DFT results

Li2PrCoH8 (space group P-3m1) | r²SCAN (remark: 4f levels left out) | energy above the ground-state hull: 0.0 meV/atom | mass per unit volume: 3.67 g cm⁻³
Mg2ScCr3Se8 (space group #166), at 300 K | r²SCAN | phonon frequency at which cumulative κ_lat reaches 50% of the total: 42 cm-1 | phonon frequency at which cumulative κ_lat reaches 90% of the total: 98 cm-1
Ge2SiO6 (space group C2/c), (100) surface, ending in half a plane of Ge2O2 over 2 O | r²SCAN | surface relaxation Δz of the outer O atoms (relative to the slab center, outward positive): -0.17 Å | surface relaxation Δz of the outer Ge atoms (relative to the slab center, outward positive): -0.86 Å
RhSn2 (space group #140), +2% biaxial strain in the (110) plane | MS-B86bl | DOS near E_F (about ±0.2 eV): 0.411 states/eV per atom | E_strained − E_unstrained: 10.11 meV/atom | average of the two in-plane principal stresses (tension taken as positive): 4.080 GPa
In6Se7 (space group #11), Se-site N, site 2e at 0.16 0.25 0.49 | r2SCAN+rVV10 with HSE06 band edges | ε(0/-) − E_v: 0.00 eV | E_c − ε(0/-): 0.30 eV
CrF3 (space group #167) | r2SCAN+D4 | spin magnetic moment μ_S on the chromium atom: 2.37 μ_B; vs observed: ordered moment 3 μB (rhombohedral VF3 type, for Cr, neutron diffraction)
Yb2Zn3Ge3 (space group C2/m) | r²SCAN | avg. Bader charge (Yb): 1.40 e | avg. Bader charge (Zn): 0.11 e | avg. Bader charge (Ge): -1.05 e
Cr2Si2O7 (space group #12) | r2SCAN+U | energy above the ground-state hull: 86 meV/atom | mass per unit volume: 3.92 g cm⁻³